r2SCAN+rVV10 run on rhombohedral SnSr2I6 in #166 finished: cell volume (hexagonal axes, 27 atoms) = 1181 Å³
r2SCAN meta-GGA run on tetragonal Pb3Ba4O10 in #139 finished: cell volume = 565.7 Å³, number of atoms in the cell = 34
DFT (PBE) run on tetragonal Pb3S2Se in #139 finished: cell volume (12 atoms) = 337.4 Å³
r2SCAN meta-GGA run on monoclinic Be2ZnTe3 in #9 finished: cell volume = 587.8 Å³, number of atoms in the cell = 24